Calculated properties

Task: estimate the r²SCAN+U result for Ba4Mn3HfO12 (space group R-3m).
Answer: lattice vibrational free energy at 50 K 61 meV atom⁻¹, lattice vibrational free energy at 100 K 59 meV atom⁻¹, lattice vibrational free energy at 200 K 48 meV atom⁻¹, lattice vibrational free energy at 298 K 30 meV atom⁻¹, lattice vibrational free energy at 600 K -64 meV atom⁻¹ and lattice vibrational free energy at 1000 K -244 meV atom⁻¹

Task: estimate the r²SCAN+rVV10 result for MgTe (magnesium telluride) (space group Pmmn).
Answer: lattice vibrational free energy at 50 K 27 meV atom⁻¹, lattice vibrational free energy at 100 K 21 meV atom⁻¹, lattice vibrational free energy at 200 K -4 meV atom⁻¹, lattice vibrational free energy at 298 K -40 meV atom⁻¹, lattice vibrational free energy at 600 K -193 meV atom⁻¹ and lattice vibrational free energy at 1000 K -455 meV atom⁻¹

Task: estimate the DFT (r2SCAN) result for RhBO$_3$ (space group R-3c).
Answer: lattice vibrational free energy at 50 K 107 meV atom⁻¹, lattice vibrational free energy at 100 K 107 meV atom⁻¹, lattice vibrational free energy at 200 K 102 meV atom⁻¹, lattice vibrational free energy at 298 K 93 meV atom⁻¹, lattice vibrational free energy at 600 K 36 meV atom⁻¹ and lattice vibrational free energy at 1000 K -90 meV atom⁻¹

Q: What does DFT (r2SCAN) give for Ge(PO$_4$)F (space group Pnma)?
A: The lattice vibrational free energy at 50 K is 93 meV atom⁻¹, the lattice vibrational free energy at 100 K is 92 meV atom⁻¹, the lattice vibrational free energy at 200 K is 86 meV atom⁻¹, the lattice vibrational free energy at 298 K is 73 meV atom⁻¹, the lattice vibrational free energy at 600 K is 5 meV atom⁻¹ and the lattice vibrational free energy at 1000 K is -137 meV atom⁻¹.

Task: estimate the DFT (r2SCAN) result for Ba$_2$CuSi$_2$O$_7$ (space group P-42$_1$m).
Answer: lattice vibrational free energy at 50 K 73 meV atom⁻¹, lattice vibrational free energy at 100 K 71 meV atom⁻¹, lattice vibrational free energy at 200 K 60 meV atom⁻¹, lattice vibrational free energy at 298 K 41 meV atom⁻¹, lattice vibrational free energy at 600 K -50 meV atom⁻¹ and lattice vibrational free energy at 1000 K -225 meV atom⁻¹

Q: What does r²SCAN+rVV10 give for Ba$_2$H$_2$Se (space group P-3m1)?
A: The lattice vibrational free energy at 50 K is 60 meV atom⁻¹, the lattice vibrational free energy at 100 K is 56 meV atom⁻¹, the lattice vibrational free energy at 200 K is 37 meV atom⁻¹, the lattice vibrational free energy at 298 K is 11 meV atom⁻¹, the lattice vibrational free energy at 600 K is -107 meV atom⁻¹ and the lattice vibrational free energy at 1000 K is -318 meV atom⁻¹.

Task: estimate the DFT (r2SCAN) result for ScRhSi$_2$ (space group Pnma).
Answer: lattice vibrational free energy at 50 K 46 meV atom⁻¹, lattice vibrational free energy at 100 K 45 meV atom⁻¹, lattice vibrational free energy at 200 K 34 meV atom⁻¹, lattice vibrational free energy at 298 K 14 meV atom⁻¹, lattice vibrational free energy at 600 K -89 meV atom⁻¹ and lattice vibrational free energy at 1000 K -283 meV atom⁻¹

Task: estimate the r²SCAN+U result for MgFeV(P$_2$O$_7$)$_2$ (space group P1).
Answer: lattice vibrational free energy at 50 K 95 meV atom⁻¹, lattice vibrational free energy at 100 K 94 meV atom⁻¹, lattice vibrational free energy at 200 K 88 meV atom⁻¹, lattice vibrational free energy at 298 K 75 meV atom⁻¹, lattice vibrational free energy at 600 K 6 meV atom⁻¹ and lattice vibrational free energy at 1000 K -136 meV atom⁻¹

Task: estimate the DFT (r2SCAN) result for La$_4$NS$_3$Cl$_3$ (space group P6$_3$mc).
Answer: lattice vibrational free energy at 50 K 32 meV atom⁻¹, lattice vibrational free energy at 100 K 28 meV atom⁻¹, lattice vibrational free energy at 200 K 7 meV atom⁻¹, lattice vibrational free energy at 298 K -24 meV atom⁻¹, lattice vibrational free energy at 600 K -161 meV atom⁻¹ and lattice vibrational free energy at 1000 K -402 meV atom⁻¹

Q: What does r²SCAN+rVV10 give for BaLa2MnSe5 (space group I4/mcm)?
A: The lattice vibrational free energy at 50 K is 21 meV atom⁻¹, the lattice vibrational free energy at 100 K is 15 meV atom⁻¹, the lattice vibrational free energy at 200 K is -12 meV atom⁻¹, the lattice vibrational free energy at 298 K is -51 meV atom⁻¹, the lattice vibrational free energy at 600 K is -213 meV atom⁻¹ and the lattice vibrational free energy at 1000 K is -488 meV atom⁻¹.

Q: What does r²SCAN+rVV10 give for KNiPS$_4$ (space group P4$_2$/mnm)?
A: The lattice vibrational free energy at 50 K is 45 meV atom⁻¹, the lattice vibrational free energy at 100 K is 41 meV atom⁻¹, the lattice vibrational free energy at 200 K is 24 meV atom⁻¹, the lattice vibrational free energy at 298 K is -2 meV atom⁻¹, the lattice vibrational free energy at 600 K is -122 meV atom⁻¹ and the lattice vibrational free energy at 1000 K is -339 meV atom⁻¹.

Task: estimate the r²SCAN+rVV10 result for Cs$_4$SiTe$_4$ (space group P-43n).
Answer: lattice vibrational free energy at 50 K 14 meV atom⁻¹, lattice vibrational free energy at 100 K 3 meV atom⁻¹, lattice vibrational free energy at 200 K -35 meV atom⁻¹, lattice vibrational free energy at 298 K -84 meV atom⁻¹, lattice vibrational free energy at 600 K -280 meV atom⁻¹ and lattice vibrational free energy at 1000 K -600 meV atom⁻¹

Task: estimate the DFT (r2SCAN) result for K2NaAlO3 (space group Cmme).
Answer: lattice vibrational free energy at 50 K 57 meV atom⁻¹, lattice vibrational free energy at 100 K 55 meV atom⁻¹, lattice vibrational free energy at 200 K 43 meV atom⁻¹, lattice vibrational free energy at 298 K 23 meV atom⁻¹, lattice vibrational free energy at 600 K -76 meV atom⁻¹ and lattice vibrational free energy at 1000 K -265 meV atom⁻¹

Task: estimate the DFT (r2SCAN) result for Mg$_2$SnF$_6$ (space group P-31m).
Answer: lattice vibrational free energy at 50 K 49 meV atom⁻¹, lattice vibrational free energy at 100 K 46 meV atom⁻¹, lattice vibrational free energy at 200 K 33 meV atom⁻¹, lattice vibrational free energy at 298 K 11 meV atom⁻¹, lattice vibrational free energy at 600 K -96 meV atom⁻¹ and lattice vibrational free energy at 1000 K -295 meV atom⁻¹

Task: estimate the DFT (r2SCAN) result for Nd2MgIrO6 (space group P21/c).
Answer: lattice vibrational free energy at 50 K 62 meV atom⁻¹, lattice vibrational free energy at 100 K 60 meV atom⁻¹, lattice vibrational free energy at 200 K 50 meV atom⁻¹, lattice vibrational free energy at 298 K 33 meV atom⁻¹, lattice vibrational free energy at 600 K -58 meV atom⁻¹ and lattice vibrational free energy at 1000 K -234 meV atom⁻¹

Q: What does DFT (r2SCAN) give for Li$_8$PuO$_6$ (space group R-3)?
A: The lattice vibrational free energy at 50 K is 71 meV atom⁻¹, the lattice vibrational free energy at 100 K is 70 meV atom⁻¹, the lattice vibrational free energy at 200 K is 64 meV atom⁻¹, the lattice vibrational free energy at 298 K is 51 meV atom⁻¹, the lattice vibrational free energy at 600 K is -25 meV atom⁻¹ and the lattice vibrational free energy at 1000 K is -180 meV atom⁻¹.

Q: What does DFT (r2SCAN) give for ZrTi3N4 (space group Pm-3m)?
A: The lattice vibrational free energy at 50 K is 67 meV atom⁻¹, the lattice vibrational free energy at 100 K is 67 meV atom⁻¹, the lattice vibrational free energy at 200 K is 60 meV atom⁻¹, the lattice vibrational free energy at 298 K is 46 meV atom⁻¹, the lattice vibrational free energy at 600 K is -34 meV atom⁻¹ and the lattice vibrational free energy at 1000 K is -195 meV atom⁻¹.

Q: What does DFT (r2SCAN) give for YCoAl$_2$ (space group Cmcm)?
A: The lattice vibrational free energy at 50 K is 39 meV atom⁻¹, the lattice vibrational free energy at 100 K is 37 meV atom⁻¹, the lattice vibrational free energy at 200 K is 22 meV atom⁻¹, the lattice vibrational free energy at 298 K is -2 meV atom⁻¹, the lattice vibrational free energy at 600 K is -118 meV atom⁻¹ and the lattice vibrational free energy at 1000 K is -331 meV atom⁻¹.

Task: estimate the DFT (r2SCAN) result for TiTa(PO$_4$)$_3$ (space group R3c).
Answer: lattice vibrational free energy at 50 K 94 meV atom⁻¹, lattice vibrational free energy at 100 K 93 meV atom⁻¹, lattice vibrational free energy at 200 K 85 meV atom⁻¹, lattice vibrational free energy at 298 K 71 meV atom⁻¹, lattice vibrational free energy at 600 K -1 meV atom⁻¹ and lattice vibrational free energy at 1000 K -148 meV atom⁻¹

Task: estimate the r²SCAN+rVV10 result for RbAu$_3$S$_2$ (space group P-3m1).
Answer: lattice vibrational free energy at 50 K 23 meV atom⁻¹, lattice vibrational free energy at 100 K 13 meV atom⁻¹, lattice vibrational free energy at 200 K -19 meV atom⁻¹, lattice vibrational free energy at 298 K -62 meV atom⁻¹, lattice vibrational free energy at 600 K -237 meV atom⁻¹ and lattice vibrational free energy at 1000 K -529 meV atom⁻¹

Q: What does DFT (r2SCAN) give for Sr$_2$RhIrO$_8$ (space group P-1)?
A: The lattice vibrational free energy at 50 K is 64 meV atom⁻¹, the lattice vibrational free energy at 100 K is 62 meV atom⁻¹, the lattice vibrational free energy at 200 K is 51 meV atom⁻¹, the lattice vibrational free energy at 298 K is 33 meV atom⁻¹, the lattice vibrational free energy at 600 K is -59 meV atom⁻¹ and the lattice vibrational free energy at 1000 K is -237 meV atom⁻¹.

Task: estimate the DFT (r2SCAN) result for HfZr$_2$Ni$_4$Bi$_2$Sb$_2$ (space group I-42m).
Answer: lattice vibrational free energy at 50 K 29 meV atom⁻¹, lattice vibrational free energy at 100 K 26 meV atom⁻¹, lattice vibrational free energy at 200 K 6 meV atom⁻¹, lattice vibrational free energy at 298 K -24 meV atom⁻¹, lattice vibrational free energy at 600 K -160 meV atom⁻¹ and lattice vibrational free energy at 1000 K -400 meV atom⁻¹

Q: What does r²SCAN+rVV10 give for CuGaBrCl3 (space group P1)?
A: The lattice vibrational free energy at 50 K is 28 meV atom⁻¹, the lattice vibrational free energy at 100 K is 22 meV atom⁻¹, the lattice vibrational free energy at 200 K is -2 meV atom⁻¹, the lattice vibrational free energy at 298 K is -37 meV atom⁻¹, the lattice vibrational free energy at 600 K is -187 meV atom⁻¹ and the lattice vibrational free energy at 1000 K is -445 meV atom⁻¹.

Q: What does r²SCAN+rVV10 give for Ba2YAlS5 (space group Cmc21)?
A: The lattice vibrational free energy at 50 K is 36 meV atom⁻¹, the lattice vibrational free energy at 100 K is 32 meV atom⁻¹, the lattice vibrational free energy at 200 K is 15 meV atom⁻¹, the lattice vibrational free energy at 298 K is -13 meV atom⁻¹, the lattice vibrational free energy at 600 K is -141 meV atom⁻¹ and the lattice vibrational free energy at 1000 K is -368 meV atom⁻¹.

Task: estimate the r²SCAN+rVV10 result for ordered InAs$_{0.25}$P$_{0.75}$ (space group Amm2).
Answer: lattice vibrational free energy at 50 K 35 meV atom⁻¹, lattice vibrational free energy at 100 K 30 meV atom⁻¹, lattice vibrational free energy at 200 K 11 meV atom⁻¹, lattice vibrational free energy at 298 K -19 meV atom⁻¹, lattice vibrational free energy at 600 K -152 meV atom⁻¹ and lattice vibrational free energy at 1000 K -387 meV atom⁻¹

Q: What does DFT (r2SCAN) give for MgZrN$_2$ (space group I4$_1$/amd)?
A: The lattice vibrational free energy at 50 K is 68 meV atom⁻¹, the lattice vibrational free energy at 100 K is 67 meV atom⁻¹, the lattice vibrational free energy at 200 K is 60 meV atom⁻¹, the lattice vibrational free energy at 298 K is 46 meV atom⁻¹, the lattice vibrational free energy at 600 K is -32 meV atom⁻¹ and the lattice vibrational free energy at 1000 K is -192 meV atom⁻¹.

Q: What does DFT (r2SCAN) give for ScGa2AlO6 (space group C2/c)?
A: The lattice vibrational free energy at 50 K is 76 meV atom⁻¹, the lattice vibrational free energy at 100 K is 76 meV atom⁻¹, the lattice vibrational free energy at 200 K is 69 meV atom⁻¹, the lattice vibrational free energy at 298 K is 57 meV atom⁻¹, the lattice vibrational free energy at 600 K is -17 meV atom⁻¹ and the lattice vibrational free energy at 1000 K is -168 meV atom⁻¹.

Task: estimate the DFT (r2SCAN) result for Sc$_2$TiO$_5$ (space group Cmc2$_1$).
Answer: lattice vibrational free energy at 50 K 72 meV atom⁻¹, lattice vibrational free energy at 100 K 71 meV atom⁻¹, lattice vibrational free energy at 200 K 64 meV atom⁻¹, lattice vibrational free energy at 298 K 51 meV atom⁻¹, lattice vibrational free energy at 600 K -25 meV atom⁻¹ and lattice vibrational free energy at 1000 K -181 meV atom⁻¹

Q: What does DFT (r2SCAN) give for Nb$_2$(PO$_4$)$_3$ (space group C2/c)?
A: The lattice vibrational free energy at 50 K is 90 meV atom⁻¹, the lattice vibrational free energy at 100 K is 88 meV atom⁻¹, the lattice vibrational free energy at 200 K is 80 meV atom⁻¹, the lattice vibrational free energy at 298 K is 66 meV atom⁻¹, the lattice vibrational free energy at 600 K is -8 meV atom⁻¹ and the lattice vibrational free energy at 1000 K is -159 meV atom⁻¹.

Task: estimate the DFT (r2SCAN) result for CsNaGa$_2$H$_8$ (space group R-3).
Answer: lattice vibrational free energy at 50 K 130 meV atom⁻¹, lattice vibrational free energy at 100 K 126 meV atom⁻¹, lattice vibrational free energy at 200 K 113 meV atom⁻¹, lattice vibrational free energy at 298 K 94 meV atom⁻¹, lattice vibrational free energy at 600 K 8 meV atom⁻¹ and lattice vibrational free energy at 1000 K -150 meV atom⁻¹

Task: estimate the DFT (r2SCAN) result for HoCr$_2$Si$_2$ (space group I4/mmm).
Answer: lattice vibrational free energy at 50 K 43 meV atom⁻¹, lattice vibrational free energy at 100 K 41 meV atom⁻¹, lattice vibrational free energy at 200 K 27 meV atom⁻¹, lattice vibrational free energy at 298 K 4 meV atom⁻¹, lattice vibrational free energy at 600 K -107 meV atom⁻¹ and lattice vibrational free energy at 1000 K -314 meV atom⁻¹

Task: estimate the r²SCAN+rVV10 result for ordered Sn$_{0.25}$Ge$_{0.75}$S (space group Pm).
Answer: lattice vibrational free energy at 50 K 31 meV atom⁻¹, lattice vibrational free energy at 100 K 27 meV atom⁻¹, lattice vibrational free energy at 200 K 6 meV atom⁻¹, lattice vibrational free energy at 298 K -25 meV atom⁻¹, lattice vibrational free energy at 600 K -163 meV atom⁻¹ and lattice vibrational free energy at 1000 K -405 meV atom⁻¹